Simulation summary

GaAlNP [Pmm2] / GGA-PBEsol / volume of the conventional unit cell (Z = 1): 60.26 Å³
ScAgSn [F-43m] / rev-vdW-DF2 / volume of the conventional unit cell: 271.2 Å³ / number of formula units Z: 4
SrCaCu(PO4)2 [Cm] / r2SCAN+U / volume of the conventional unit cell (26 atoms): 352.3 Å³
La7Cu8GaO16 [P-1] / r2SCANh / cell volume V (64 atoms): 1108 Å³ / volume per atom: 17.31 Å³
Mg2Si (magnesium silicide) [Fm-3m] / GGA-PBEsol / unit cell volume (Z = 4): 253.0 Å³
TiGeO4 [Cmmm] / MACE-MPA-0 (machine-learned potential) / volume of the conventional unit cell (12 atoms): 122.5 Å³ / volume per atom: 10.21 Å³
zinc-blende cadmium oxide / r²SCAN / cell volume: 132.0 Å³ / number of atoms in the cell: 8 / volume per atom: 16.50 Å³
RbErMgCl6 [P312] / r2SCAN+rVV10 / unit cell volume (Z = 1): 271.3 Å³
PuNi4Cd [F-43m] / r²SCAN / unit-cell volume: 343.0 Å³ / number of atoms in the cell: 24
Hf2TaNi9 [P4/mmm] / r²SCAN / unit-cell volume: 149.6 Å³ / number of formula units Z: 1
Ba3SrN4Cl2 [P1] / GGA-PBEsol / unit-cell volume: 217.3 Å³ / number of formula units Z: 1
Na4ClF3 [Pm-3m] / GGA-PBEsol / conventional cell volume: 123.3 Å³ / number of atoms in the cell: 8
Pt12Zn3Ga [P4/mmm] / r²SCAN / cell volume V: 237.0 Å³ / number of formula units Z: 1
GeSi [R-3m] / r2SCAN+rVV10 / cell volume V (hexagonal axes): 254.3 Å³ / number of formula units Z: 6
BaNi2N4 [Cmmm] / r²SCAN / unit cell volume: 208.5 Å³ / number of formula units Z: 2 / volume per atom: 14.89 Å³
FeHfO3 [Cmcm] / r2SCAN+U / unit cell volume: 208.4 Å³ / number of formula units Z: 4
LiPdAl2 [Fm-3m] / LAK / unit-cell volume: 227.8 Å³ / number of formula units Z: 4
CrNi12Al3 [P4/mmm] / r²SCAN / unit cell volume: 174.9 Å³ / number of atoms in the cell: 16
BaPdZn2 [R3m] / r²SCAN / volume of the unit cell (hexagonal axes): 291.7 Å³ / number of formula units Z: 3
CaAu2Zn5 [Immm] / SevenNet-l3i5 (machine-learned potential) / conventional cell volume (16 atoms): 302.1 Å³
Ca2P2O7 (calcium pyrophosphate) [C2/m] / BEEF-vdW / volume of the unit cell (Z = 2): 298.5 Å³
FeRu2In [R-3m] / GGA-PBEsol / unit cell volume (hexagonal axes): 173.2 Å³ / number of atoms in the cell: 12
K2RhCl6 [Fm-3m] / r2SCAN+rVV10 / cell volume V: 877.3 Å³ / number of formula units Z: 4
InTiSeBr5 [P2/m] / r2SCAN+rVV10 / volume of the unit cell: 468.8 Å³ / number of atoms in the cell: 16 / volume per atom: 29.30 Å³